1. rubidium uranium plutonium oxide (Rb2U3PuO12) (space group R-3m): r2SCAN site moments (Pu) 3.52 μB
2. Nb2CoPt9 (space group P4/mmm): r2SCAN site moments (Nb) 0.03 μB
3. manganese protactinium tantalum oxide (Mn2PaTaO8) (space group Imm2): r2SCAN+U site moments (Pa) 0.05 μB, site moments (Ta) 0.04 μB
4. copper zinc nickel fluoride (CuZnNiF6) (space group P42nm): r2SCAN+U site moments (Cu) -0.79 μB, site moments (Ni) 1.73 μB
5. SrPaBr6 (space group C2/c): r2SCAN+rVV10 site moments (Pa) 0.97 μB
6. Cs2Cd2F7 (space group C2/m): r2SCAN site moments (Cd) 0.11 μB
7. FeCr2Ti3(PO4)6 (space group P1): r2SCAN+U site moments (Fe) 3.46 μB
8. sodium cerium bromide (NaCe2Br6) (space group P-31m): r2SCAN+U site moments (Ce) 1.36 μB
9. TiTaMn (space group Imma): r2SCAN site moments (Ti) -0.74 μB, site moments (Ta) -0.31 μB, site moments (Mn) 2.02 μB
10. FeCoSi (space group P-62m): r2SCAN site moments (Fe) 2.57 μB, site moments (Co) 0.76 μB
11. PbY2IrO8 (space group Cmmm): r2SCAN site moments (Ir) 0.43 μB
12. CaNpZrO6 (space group P-31c): r2SCAN+U site moments (Np) 1.05 μB, site moments (O) -0.05 μB
13. C16H20Mo6N6NiO22 (space group P-1): r2SCAN+rVV10 site moments (Ni) 1.66 μB
14. sodium cobalt iron fluoride (Na2CoFeF8) (space group Cmmm): r2SCAN+U site moments (Co) -3.08 μB, site moments (Fe) 4.03 μB
15. intermetallic La2CoCuAu (space group Cmcm): r2SCAN site moments (La) -0.07 μB, site moments (Co) 1.49 μB
16. AcRhAsN (space group P4/nmm): r2SCAN site moments (Rh) 0.20 μB
17. intermetallic Ca3Ga (space group P42/n): r2SCAN site moments (Ga) -0.03 μB
18. Na4LiPa3Te8 (space group R-3m): r2SCAN+rVV10 site moments (Pa) 1.21 μB
19. ZnVP2O7 (space group P-1): r2SCAN+U site moments (V) 2.21 μB
20. intermetallic FePd3 (space group P63/mmc): r2SCAN site moments (Fe) 3.55 μB, site moments (Pd) 0.30 μB [experimental value: FePd3 (Pm-3m): ordered moment = 2.86 μB (for Fe, ordered alloy, neutron diffraction), ordered moment = 0.4 μB (for Pd, approximate value)]
21. SrEu(CN2)Cl2 (space group Cm): r2SCAN site moments (Eu) 6.78 μB
22. intermetallic YRhBi2 (space group P4/nmm): r2SCAN+rVV10 site moments (Rh) 0.40 μB
23. europium cadmium oxide (Eu3CdO) (space group Pm-3m): r2SCAN+rVV10 site moments (Eu) 6.72 μB, site moments (Cd) 0.23 μB, site moments (O) -0.09 μB
24. gallium plutonium oxide (GaPuO3) (space group Pnma): r2SCAN+U site moments (Pu) 4.46 μB
25. europium osmium phosphide (EuOs2P2) (space group I4/mmm): r2SCAN site moments (Eu) 6.79 μB, site moments (Os) -0.04 μB
26. NaSc2UO6 (space group R3): r2SCAN+U site moments (U) 0.90 μB
27. intermetallic Co2Pd2Pt (space group Immm): r2SCAN site moments (Co) 2.23 μB, site moments (Pd) 0.32 μB, site moments (Pt) 0.40 μB
28. iron gallium nitride (Fe7GaN2) (space group Fm-3m): r2SCAN site moments (Ga) -0.14 μB, site moments (N) 0.06 μB
29. CrTa2O6 (space group P42/mnm): r2SCAN+U site moments (Cr) 2.83 μB, site moments (Ta) 0.14 μB
30. intermetallic La5AgSn3 (space group P63/mcm): r2SCAN site moments (Sn) -0.06 μB
31. cesium lanthanum cerium sulfide (Cs4LaCe3S8) (space group R-3m): r2SCAN+rVV10 site moments (Ce) 0.99 μB
32. thallium calcium uranium bromide (TlCaUBr6) (space group P-31c): r2SCAN+U site moments (U) 2.79 μB